Computed values

Within r2SCAN+rVV10, Mn3PtS8 (space group R-3m) is found to have a shear modulus of 22.6 GPa, a Young's modulus of 56.9 GPa, a Poisson ratio of 0.26, a density of 4.51 g/cm³, a hydrostatic bulk modulus of 30.5 GPa and a universal anisotropy index of 6.2. Sr8Co3MnGa4As4O12 (space group P-42m) was studied in PBEsol, where its bulk modulus equals 103 GPa. AuSn (space group #11) was studied in r2SCAN, where its reflectance (450 nm) equals 75 %, its reflectance (550 nm) equals 79 %, its reflectance (633 nm) equals 81 % and its reflectance (650 nm) equals 81 %. Within r2SCAN+U+rVV10 shifted to the HSE06 gap, TlPb₂MnCl₈ (space group #10) is found to have a refractive index at long wavelengths of 2.26, an electronic permittivity of 5.13, a refractive index at 589 nm of 2.04, a birefringence at long wavelengths of 0.123, a birefringence at 589 nm of 0.122 and an onset of direct absorption at 1 per μm of 0.89 eV. Within r2SCAN+U, MgGaMoO₄ (space group #74) is found to have an electrons per atom (filled shells, O 2p) of 5.1 and a band centre from the valence band top (filled shells, O 2p) of -3.82 eV. Within r2SCAN, the point defect Br_Se in ordered Mg₀.₂₅Hg₀.₇₅Se (space group #215) (1 of 16 replaced) is found to have a lattice constant a of 6.172 Å, a mean distance from the doped site to its 4 nearest neighbours of 3.012 Å and a change in volume per atom of 2.170 %. Ru₂GaP (space group #123) was studied in r2SCAN, where its electrons per atom (filled shells, P 3p) equals 3.2 and its band centre from the Fermi level (filled shells, P 3p) equals -6.00 eV. Within r2SCAN, MoSi₂(110)/Si(111) contact with In dopant atoms on interfacial Si sites (1.95×10¹⁴ atoms/cm²) (remark: the contact is strongly strained; an idealized interface; this method failed its lab check) is found to have an energy relative to the main interface site (in place of Si, in the interior of MoSi2) of 2.50 eV.